At the isotropic Eliashberg theory in PBEsol level, pyrite-type CuSe2 shows a superconducting temperature by isotropic Eliashberg theory of 2.9 K. Experimentally, CuSe2 (Pa-3) has a superconducting temperature of 2.4 K (pyrite, synthesized under high pressure).
At the r²SCAN+U+rVV10 level, triclinic BiCl8O2W2 (No. 2) shows an electrons per atom (filled shells, O 2p) of 4.8, a band centre from the valence band top (filled shells, O 2p) of -4.84 eV, an electrons per atom (filled shells, Cl 3p) of 5.3 and a band centre from the valence band top (filled shells, Cl 3p) of -3.37 eV.
According to r²SCAN+rVV10 with HSE06 band edges, trigonal Te(10-10) covered by monoclinic AlNbO4(20-1) has a valence offset (film less substrate) of -1.85 eV and a conduction offset (film less substrate) of 2.86 eV.
According to r²SCAN+rVV10 with HSE06 band edges, a Vac_Cu center in orthorhombic CdCu2GeSe2Te2 (No. 42) has a transition level above valence band (0/-1) of 0.03 eV and a transition level below conduction band (0/-1) of 0.58 eV.
At the r²SCAN level, amorphous GeSbS (atomic ratio Ge:Sb:S = 8:22:70) (remark: a learned potential made the glass) shows a static dielectric constant of 12.253.
According to HSE, the (10-1) surface of CaPb2UO6 (P21/c) (ending in O over O, from the bulk band edges) has a surface ionization energy of 6.17 eV.
At the r²SCAN level, CaAsP (C2) shows a bulk modulus of 45 GPa.
According to r²SCAN, rhombohedral Be17Nb2 (No. 166) has a field gradient Vzz (Nb) of 0.53 ×10²¹ V/m², a field gradient's asymmetry (Nb) of 0.00, a quadrupole coupling size (Nb) of 4.13 MHz and a highest NQR line (Nb) of 0.689 MHz.
According to HSE, tetragonal IrNbNiZn (No. 119) has a density of states within about 0.2 eV of the Fermi level of 0.104 states/eV per atom.
At the r²SCAN+rVV10 level, amorphous GaGeSbSe (atomic ratio Ga:Ge:Sb:Se = 13:23:23:41) (remark: a learned potential made the glass) shows a density of 5.13 g/cm³.
According to r²SCAN+rVV10, hexagonal Br3MgNa (No. 188) has a hole mass (in the ab plane) of 2.6 m_e and a hole mass (along c) of 3.6 m_e.
According to r²SCAN+rVV10, trigonal SiTe2(10-10) deposited on cubic Co2MnSi(111) has a work of separation of 3.95 J/m², a shortest distance across of 2.27 Å and a contact potential of 0.85 eV.
At the r²SCAN with HSE06 band edges level, a N_O center in orthorhombic MgO6Ta2 (No. 60) (crystallographic site 8d, x/a = 0.24, y/b = 0.37, z/c = 0.42) shows an emission width at 300 K (electron capture at charge 0) of 0.69 eV.
According to r²SCAN, La 3d core electrons in orthorhombic InLaO3 (No. 62) (reference: fcc lanthanum, in space group 225) has an initial state part of the shift of -3.28 eV.
According to r²SCAN+U, monoclinic Lu3O10U2 (No. 12) has a calculated least direct gap of 0.40 eV and a calculated band gap with spin-orbit coupling of 0.30 eV.
According to r²SCAN, TlSrGaF6 (P312) has an energy above hull of 78 meV/atom, a cohesive energy of 4.43 eV/atom, a density of 4.71 g/cm³ and a formation energy with spin-orbit coupling of -3.070 eV/atom.